When GaPd2Co2As (#38) is calculated with r2SCAN, the mass per unit volume is 9.50 g/cm³, the signed distance to the hull of all other phases (positive above) is 180 meV/atom, the crystal binding energy relative to isolated atoms is 4.11 eV atom⁻¹ and the density of states at the Fermi level is 0.36 per eV per atom.

We ran r2SCAN+rVV10 on a-SiN0.087 (ρ = 2.439 g/cm³) (remark: a learned potential made the glass; this method failed its lab check; its conductivities tend to be low) and found that its κ_AF(600 K) is 0.863 W/(m·K).